First-principles data

CoHfF6 [Fm-3m] was studied in DFT-r2SCAN, where its net magnetic moment equals 0.00 μB per formula unit.
Within DFT-r2SCAN, Mg₄ZnO₅ [C2/m, #12] is found to have a net magnetic moment of 0.00 μB per formula unit.
ZrCoPt2 [I4/mmm] was studied in DFT-PBEsol, where its net magnetic moment equals 1.40 μB per formula unit.
SrCu₂GeSe₄ [I222, #23] was studied in r2SCAN+rVV10, where its net magnetic moment equals 0.00 μB per formula unit.